SrIn (Pm-3m) / MS1 / cell volume per atom: 34 Å³/atom
ordered Ta1.5Nb0.5Ni (Amm2) / MACE-MPA-0 (machine-learned potential) / cell volume per atom: 16 Å³/atom
MgZr3NiIr2Al2 (Amm2) / r2SCAN meta-GGA / cell volume per atom: 17 Å³/atom
CaZnIn (P63/mmc) / r2SCAN meta-GGA / cell volume per atom: 24 Å³/atom
YScI4 (P2/m) / r2SCAN+rVV10 / cell volume per atom: 35 Å³/atom
ScAg2Sn (P4/nmm) / r2SCAN meta-GGA / cell volume per atom: 20 Å³/atom
Nb4C3 (R3m) / DFT (PBEsol) / cell volume per atom: 12 Å³/atom
ZnRh3 (I4/mmm) / PET-OMAD-S (machine-learned potential) / cell volume per atom: 13 Å³/atom